r2SCAN gives LaPd2Bi in Pmmn a cell volume V (Z = 2) of 184.1 Å³. WC gives Li2HgSiTe4 in I-42m a conventional cell volume of 485.7 Å³, a number of formula units Z of 2 and a volume per atom of 30.35 Å³. PET-MAD-S 1.6 (machine-learned potential) predicts that GaAlN2 in R3m has a unit cell volume (hexagonal axes) of 130.9 Å³ and a number of formula units Z of 3. HISS+SOC gives Ti3Rh3Pt3CuPd2 in P-1 a volume of the conventional unit cell (12 atoms) of 168.7 Å³ and a volume per atom of 14.06 Å³. r2SCAN predicts that Y2CuAu4Ga3 in P-4m2 has a unit-cell volume (Z = 1) of 193.1 Å³ and a volume per atom of 19.31 Å³. r2SCAN gives TiRhCu2 in I4/mmm a conventional cell volume of 103.8 Å³ and a number of formula units Z of 2. r2SCAN gives LaLuSe2 in R-3m a volume of the conventional unit cell (hexagonal axes) of 301.7 Å³ and a number of atoms in the cell of 12. r²SCAN+rVV10 predicts that ZrNi2Cu in I-4m2 has a cell volume V (Z = 2) of 104.9 Å³. HSE06 gives ZnHfN2 in I4_1/amd a cell volume (16 atoms) of 180.1 Å³. HSE06 predicts that Ag2HfSe3 in C2/m has a unit cell volume (Z = 4) of 579.6 Å³. r2SCAN predicts that In4TeS3 in Pm has a unit cell volume of 218.5 Å³ and a number of atoms in the cell of 8. MACE-MPA-0 (machine-learned potential) predicts that InGaAl2Se6 in R3 has a volume of the unit cell (hexagonal axes) of 678.7 Å³ and a number of formula units Z of 3. LDA predicts that Hf4Al2CN in P-3m1 has a conventional cell volume of 123.4 Å³ and a number of atoms in the cell of 8. r²SCAN+rVV10 predicts that Cs3LaAc2Te6 in C2/m has a unit-cell volume of 1072 Å³ and a number of atoms in the cell of 24. WC predicts that CuAu2Zn in P4/mmm (remark: doubtful: it relaxed to a cell whose proportions differ from the given one's by over 8%) has a cell volume V (4 atoms) of 59.55 Å³. PBE gives Ca2Ir2Ge in Immm a cell volume of 208.4 Å³ and a number of atoms in the cell of 10.